Calculated properties

When Li4TiO4 (space group No. 63) is calculated with r²SCAN, the electrons per atom (filled shells, Ti 3d) is 2.1, the band centre from the valence band top (filled shells, Ti 3d) is -2.06 eV, the electrons per atom (filled shells, O 2p) is 5.2 and the band centre from the valence band top (filled shells, O 2p) is -1.37 eV.
We ran r²SCAN on MnFeZn6 (space group No. 123) and found that its electrons per atom (filled shells, Mn 3d) is 5.9, its band centre from the Fermi level (filled shells, Mn 3d) is -2.73 eV, its electrons per atom (filled shells, Fe 3d) is 7.0, its band centre from the Fermi level (filled shells, Fe 3d) is -2.37 eV, its electrons per atom (filled shells, Zn 3d) is 10 and its band centre from the Fermi level (filled shells, Zn 3d) is -7.67 eV.
We ran r²SCAN on CaP2O6 (space group No. 15) and found that its electrons per atom (filled shells, P 3p) is 1.1, its band centre from the valence band top (filled shells, P 3p) is -5.49 eV, its electrons per atom (filled shells, O 2p) is 5.1 and its band centre from the valence band top (filled shells, O 2p) is -2.64 eV.
When TiTaPdPt (space group No. 99) is calculated with r²SCAN, the electrons per atom (filled shells, Ti 3d) is 2.8, the band centre from the Fermi level (filled shells, Ti 3d) is -2.01 eV, the electrons per atom (filled shells, Ta 5d) is 3.9, the band centre from the Fermi level (filled shells, Ta 5d) is -2.31 eV, the electrons per atom (filled shells, Pd 4d) is 9.2 and the band centre from the Fermi level (filled shells, Pd 4d) is -3.74 eV.
We ran r²SCAN on NaLiSc2F8 (space group Cmmm) and found that its electrons per atom (filled shells, Sc 3d) is 1.0, its band centre from the valence band top (filled shells, Sc 3d) is -2.13 eV, its electrons per atom (filled shells, F 2p) is 5.6 and its band centre from the valence band top (filled shells, F 2p) is -1.32 eV.
We ran r²SCAN on IrAuZn (space group No. 129) and found that its electrons per atom (filled shells, Ir 5d) is 8.1, its band centre from the Fermi level (filled shells, Ir 5d) is -3.57 eV, its electrons per atom (filled shells, Au 5d) is 9.8, its band centre from the Fermi level (filled shells, Au 5d) is -4.76 eV, its electrons per atom (filled shells, Zn 3d) is 10 and its band centre from the Fermi level (filled shells, Zn 3d) is -7.64 eV.
We ran r2SCAN+rVV10 on Ba6AgBi2I3 (space group No. 12) and found that its electrons per atom (filled shells, Ba 5p) is 6.0, its band centre from the Fermi level (filled shells, Ba 5p) is -14.76 eV, its electrons per atom (filled shells, Ag 4d) is 9.9, its band centre from the Fermi level (filled shells, Ag 4d) is -5.09 eV, its electrons per atom (filled shells, Bi 6s) is 1.8 and its band centre from the Fermi level (filled shells, Bi 6s) is -10.31 eV.
When RuCuSn4 (space group I4/mcm) is calculated with r²SCAN, the electrons per atom (filled shells, Sn 5p) is 2.6 and the band centre from the Fermi level (filled shells, Sn 5p) is -3.59 eV.
When FeNiPtCu (space group No. 119) is calculated with r²SCAN, the electrons per atom (filled shells, Cu 3d) is 9.7 and the band centre from the Fermi level (filled shells, Cu 3d) is -2.89 eV.
When ordered Ba1.5Sr0.5NF (space group No. 8) is calculated with r²SCAN, the electrons per atom (filled shells, Ba 5p) is 5.9, the band centre from the valence band top (filled shells, Ba 5p) is -12.39 eV, the electrons per atom (filled shells, N 2p) is 4.8, the band centre from the valence band top (filled shells, N 2p) is -0.32 eV, the electrons per atom (filled shells, F 2p) is 5.8 and the band centre from the valence band top (filled shells, F 2p) is -5.62 eV.
We ran r2SCAN+rVV10 on C15H13NO7S (space group P-1) and found that its electrons per atom (filled shells, N 2p) is 1.9, its band centre from the valence band top (filled shells, N 2p) is -7.76 eV, its electrons per atom (filled shells, S 3p) is 1.5 and its band centre from the valence band top (filled shells, S 3p) is -7.10 eV.
When RuPt7 (space group No. 225) is calculated with r²SCAN, the electrons per atom (filled shells, Ru 4d) is 7.1, the band centre from the Fermi level (filled shells, Ru 4d) is -2.90 eV, the electrons per atom (filled shells, Pt 5d) is 8.9 and the band centre from the Fermi level (filled shells, Pt 5d) is -3.55 eV.